Simulation summary

SevenNet-0 (machine-learned potential) run on SrNi (space group P63/mmc) finished: bulk modulus = 42 GPa
r2SCAN with HSE06 band edges run on tetragonal ordered ZnSe0.5S0.5 (space group P-4m2), S vacancy (VS) (remark: further charges may be stable) finished: transition level above valence band (+2/0) = 1.48 eV, transition level below conduction band (+2/0) = 1.28 eV, transition level above valence band (0/-2) = 2.45 eV, transition level below conduction band (0/-2) = 0.31 eV
r²SCAN run on orthorhombic ordered Ge0.75Si0.25O2 (space group Pmmm) finished: lattice constant a = 2.820 Å, lattice constant b = 6.143 Å, lattice constant c = 6.180 Å, density = 5.799 g/cm³, mean distance to the nearest neighbour = 1.842 Å
r²SCAN run on hexagonal Nb2AuAl3 (space group P63/mmc) finished: shear modulus = 106 GPa, Young's modulus = 262 GPa, Poisson ratio = 0.24, density = 8.03 g/cm³, hydrostatic bulk modulus = 166 GPa, universal anisotropy index = 0.02